BaSr2OsO6(O2) (space group P2/m) / DFT-r2SCAN / effective electron mass at 3° to the a direction 0.70 m_e / electron effective mass along b 2.1 m_e / electron effective mass at 3° from c* 2.2 m_e